PET-MAD-S 1.6 (machine-learned potential) run on Ga2Se2S3 (space group Cm) finished: volume = 23.2 Å³/atom
DFT (r2SCAN) run on Cr1 Ti1 V1 (space group #74) finished: mean Bader basin volume (Ti) = 11.2 Å³, mean Bader basin volume (V) = 14.3 Å³, mean Bader basin volume (Cr) = 16.4 Å³
hybrid DFT (HSE06) run on Sn3Ge4 (space group R-3m), As substituting for Ge (site 2 of 4), 1 in 24 (remark: doubtful: it includes the strain energy of another functional's geometry) finished: substitution energy = 0.31 eV
DFT (r2SCAN) run on Au1 Hf1 Pd1 (space group #12) finished: states at the Fermi level = 0.31 per eV per atom
HSE06 with spin–orbit coupling run on half-Heusler ZrRhBi, free holes finished: highest power factor over relaxation time (300 K) = 7.2 ×10¹⁰ W/(m K² s), highest power factor over relaxation time (600 K) = 22 ×10¹⁰ W/(m K² s), highest power factor over relaxation time (900 K) = 46 ×10¹⁰ W/(m K² s)
r2SCAN and r2SCAN+rVV10 run on Ba2 Mg1 S3 (space group #62) finished: electronic permittivity = 4.54, ionic permittivity = 6.38, refractive index = 2.13, birefringence = 0.003, reflectance below the gap = 0.131, electronic polarisability = 21.2 Å³ per formula unit
DFT-PBEsol run on Mg1 Pb1 S3 Sn1 (space group #156) finished: bulk modulus = 65 GPa
DFT (r2SCAN) run on Cl3 N1 Pr4 S3 (space group #186), at T = 300 K finished: lattice thermal conductivity within one 100 nm grain (a) = 0.48 W/(m K), lattice thermal conductivity within one 100 nm grain (b) = 0.48 W/(m K), lattice thermal conductivity within one 100 nm grain (c) = 0.73 W/(m K)
hybrid DFT (HSE06) run on Ca1 O9 Ti4 (space group #85) finished: calculated band gap = 4.36 eV
DFT (r2SCAN) run on Gd1 N1 (space group #225) finished: formation energy = -1.78 eV/atom [lab value: formation enthalpy = -331 kJ/mol (rock salt)]
HSE06+BSE run on F4 Ge1 (space group #15) finished: binding energy of the lowest direct exciton = 3.766 eV, energy of the lowest bright exciton = 5.293 eV, refractive index at 589 nm with excitons = 1.440
r2SCANh, of the electrons alone, at long wavelengths run on Ag1 Au1 K2 S2 (space group #12) finished: birefringence = 0.418, refractive index = 1.918